Computed values

HgCdSeTe (Pmm2) by PBE => volume of the unit cell 132.8 Å³, number of formula units Z 1, volume per atom 33.19 Å³
rhombohedral Al4C3 (R-3m) by r²SCAN+D3(BJ) => unit cell volume (hexagonal axes) 237.4 Å³, number of atoms in the cell 21
MgPb2SnTe3S (Pm) by r²SCAN => cell volume V 251.1 Å³, number of formula units Z 1
Ga2SnGeS6 (Fdd2) by vdW-DF3-opt2 => conventional cell volume 3778 Å³, number of formula units Z 16
BaYCuSe$_3$ (P2$_1$/m) by PBEsol => unit cell volume 311.8 Å³, number of formula units Z 2, volume per atom 25.99 Å³
Rb$_2$ZnF$_6$ (Fm$\bar{3}$m) by r²SCAN+SOC => cell volume 597.1 Å³, number of formula units Z 4
TlBa2AlS4 (Pnma) by r²SCAN+rVV10 => volume of the conventional unit cell (32 atoms) 876.8 Å³, volume per atom 27.40 Å³
Pd (Fm-3m) by LDA => cell volume (4 atoms) 56.45 Å³
Bi$_2$ZnTiO$_6$ (C2/m) by r²SCAN+D4 => unit cell volume 316.6 Å³, number of formula units Z 2
Sr$_2$Zn$_4$GeSi$_3$ (P$\bar{4}$m2) by r²SCAN => conventional cell volume 193.5 Å³, number of formula units Z 1, volume per atom 19.35 Å³
C$_{16}$H$_{12}$O$_2$Se$_9$ (P$\bar{1}$) by vdW-DF3-opt2 => unit cell volume (Z = 2) 1064 Å³
ferroelectric LiNbO$_3$ (R3c) by vdW-DF2 => cell volume (hexagonal axes) 337.5 Å³, number of atoms in the cell 30